Calculated properties

According to r²SCAN, Ba2Cu(AsO4)2 (C2/m) has a vibrational entropy (50 K) of 34 J/(mol K), a vibrational entropy (100 K) of 100 J/(mol K), a vibrational entropy (200 K) of 218 J/(mol K), a vibrational entropy (298 K) of 309 J/(mol K), a vibrational entropy (600 K) of 502 J/(mol K) and a vibrational entropy (1000 K) of 659 J/(mol K).

According to r²SCAN, SrMg3In9 (C2/m) has an energy above hull of 45 meV/atom, a cohesive energy of 2.37 eV/atom, a states at Fermi level of 0.40 per eV per atom, an unenhanced Sommerfeld coefficient of 12.1 mJ/(mol K²) and a density of 5.91 g/cm³.